DFT results

Task: estimate the r²SCAN with HSE06 band edges result for Cl on O's site in Ba(NO3)Cl [Pnma] (site 8d at 0.07 0.55 0.35) (remark: further charges may be stable).
Answer: emission width at 300 K (hole capture at charge -1) 0.77 eV

Q: What does hybrid DFT (HSE06) give for RaCa2O3 [P-3m1]?
A: The calculated least direct gap is 3.87 eV and the calculated band gap with spin-orbit coupling is 3.65 eV.

Q: What does DFT (r2SCAN) give for Th2Pt4BeSi3 [P-4m2]?
A: The volume is 17.5 Å³/atom.

Q: What does r²SCAN+rVV10 give for C3H8ON2 [Fdd2]?
A: The density is 1.24 g/cm³.

Q: What does r²SCAN+rVV10 give for Tl2MgCdBr6 [R-3]?
A: The energy of formation is -1.18 eV/atom.

Task: estimate the r²SCAN+U result for SrV2(P2O7)2 [P-1] (T = 300 K).
Answer: cubic forces at classical thermal displacements percent of harmonic 13, four phonon percent of heat carrying phonons scattering 15 and tunnelling percent of conductivity 15

Task: estimate the r²SCAN+rVV10 result for CsAl(NH2)4 [P4/n].
Answer: electron density of states mass 0.41 m_e, effective density of conduction states at 300 K 6.5e+18 per cm³, distance to the next conduction band 0.97 eV, hole mass 6.9 m_e, hole density of states mass 11 m_e and effective density of valence states at 300 K 9.6e+20 per cm³

Q: What does DFT (r2SCAN) give for YLaAl2Si2 [P-3m1]?
A: The density of states within about 0.2 eV of the Fermi level is 0.245 states/eV per atom, the Drude plasma energy (mean over directions) is 2.741 eV, the Drude plasma energy (along c) is 2.336 eV, the resistivity times mean free path, ρλ (mean over directions) is 36.66 10⁻¹⁶ Ω m², the resistivity times mean free path, ρλ (in the basal plane) is 32.76 10⁻¹⁶ Ω m² and the resistivity times mean free path, ρλ (along c) is 48.15 10⁻¹⁶ Ω m².

Q: What does DFT (r2SCAN) give for Ni9CuGa2 [P4/mmm]?
A: The reflectance (450 nm) is 62 %, the reflectance (550 nm) is 65 %, the reflectance (633 nm) is 65 % and the reflectance (650 nm) is 65 %.

Q: What does DFT (r2SCAN) give for ScGaMoO6 [P4_2nm] (remark: signs depend on the cell's orientation)?
A: The ions' part of the Pockels coefficient (r33) is 8.08 pm/V, the ions' part of the Pockels coefficient (r13) is 1.11 pm/V and the ions' part of the Pockels coefficient (r51) is -0.64 pm/V.

Task: estimate the r²SCAN+rVV10 result for amorphous In53Ge28Ga19 oxide (remark: a learned potential made the glass).
Answer: density 5.88 g/cm³

Task: estimate the DFT (r2SCAN) result for La3Co2Sn7 [Cmmm].
Answer: interband ε2 (0.5 eV) 48, interband ε2 (0.75 eV) 32, interband ε2 (1 eV) 33, interband ε2 (1.25 eV) 28, interband ε2 (1.5 eV) 26 and interband ε2 (2 eV) 22

Task: estimate the r²SCAN with HSE06 band edges result for oxygen-site nitrogen in YBiO3 [R3c] (remark: further charges may be stable).
Answer: zero phonon line (electron capture at charge 0) 3.00 eV, relaxation energy (electron capture at charge 0) 0.99 eV, mean phonon energy (electron capture at charge 0) 43 meV, lower bound on the Huang Rhys factor (electron capture at charge 0) 23.3, classical barrier to nonradiative capture (electron capture at charge 0) 1.02 eV and emission peak if radiative (electron capture at charge 0) 2.01 eV

Q: What does r²SCAN with HSE06's shift give for Ge21As14Sb27S38 glass (remark: a learned potential made the glass)?
A: The refractive index at 1550 nm is 3.589.

Q: What does DFT-PBEsol give for SrAgBi [P-6m2] (remark: without LO-TO splitting)?
A: The top optical phonon is 148 cm-1.

Task: estimate the DFT (r2SCAN) result for a (110)-oriented inverse spinel nickel ferrite surface [Imma].
Answer: surface ionization energy 4.96 eV

Q: What does r²SCAN+rVV10 give for niobium pentoxide [P2_1/m] (T = 300 K)?
A: The median free path (heat carriers) is 16 nm, the median speed (heat carriers) is 3.1 km/s and the median lifetime (heat carriers) is 5.2 ps.

Q: What does DFT (r2SCAN) give for Ca5Cu2Ga [I4/mcm]?
A: The states at the Fermi level is 0.56 per eV per atom.

Q: What does DFT (r2SCAN) give for Be2Ge2AsP3 [C2] (remark: without LO-TO splitting)?
A: The top optical phonon is 594 cm-1.

Task: estimate the r²SCAN+rVV10 result for LiSrTeBr [R-3m].
Answer: energy above hull 50 meV/atom, cohesive energy 3.73 eV/atom, density 4.04 g/cm³ and formation energy with spin-orbit coupling -1.832 eV/atom

Task: estimate the r²SCAN with spin–orbit coupling result for Sc5Co2Te [I4/mcm].
Answer: orbital moments (spins along c, Co) 0.047 μB

Q: What does r²SCAN+U give for Pr2CoPtO6 [P2_1/c]?
A: The volume is 12.5 Å³/atom.

Task: estimate the DFT (r2SCAN) result for La2Zn4GaGe3 [P-4m2].
Answer: absorption of a small sphere in water (400 to 700 nm) 12 μm²/μm³ and absorption of a small sphere in water (700 to 1350 nm) 4.4 μm²/μm³

Q: What does DFT (r2SCAN) give for La2Au2SnGe [P3m1]?
A: The bulk modulus is 78 GPa.

Q: What does a fit to the RPA's screening (on r²SCAN's bands) give for Mg4Si3As6Te [R3]?
A: The inverse range of the screening is 1.15 Å⁻¹.

Q: What does r²SCAN+rVV10 give for C12H14N4S2 [P-1]?
A: The elastic constant (C11) is 20.6 GPa, the elastic constant (C12) is 13.2 GPa, the elastic constant (C13) is 7.2 GPa, the elastic constant (C22) is 18.8 GPa, the elastic constant (C23) is 9.2 GPa and the elastic constant (C33) is 19.9 GPa.

Q: What does r²SCAN+rVV10 give for NbTe2 (20-1) on a Sr3SiO (100) substrate (remark: this method failed a lab check: work of separation)?
A: The work of separation is 0.97 J/m².

Task: estimate the PET-OMat-S (machine-learned potential) result for CaRuCuSi2 [I-4m2].
Answer: elastic constant C44 67.46 GPa, Poisson's ratio (Hill average) 0.277, longitudinal speed of sound in a polycrystal 5.820 km/s, transverse speed of sound in a polycrystal 3.232 km/s and elastic Debye temperature 420.6 K

Task: estimate the DFT (r2SCAN) result for ZrNiPd2 [P4/mmm].
Answer: states at the Fermi level per eV per atom of its element (Zr 4d) 0.46, states at the Fermi level per eV per atom of its element (Ni 3d) 0.13 and states at the Fermi level per eV per atom of its element (Pd 4d) 0.048

Task: estimate the r²SCAN+U result for Li2MnF4 [P4322].
Answer: electron density of states mass 0.41 m_e, effective density of conduction states at 300 K 6.5e+18 per cm³, distance to the next conduction band of its spin 1.79 eV, distance to the conduction bottom of the other spin 0.72 eV, hole mass 17 m_e and hole density of states mass 14 m_e

Q: What does BEEF-vdW give for the (11-20) surface of MgLa2HfO6 [R-3] (11.4 Å film)?
A: The surface electron affinity is 2.49 eV.

Task: estimate the r²SCAN+rVV10 result for Mg3PoSe2 [Cc].
Answer: field gradient Vzz (Po) -6.16 ×10²¹ V/m² and field gradient's asymmetry (Po) 0.43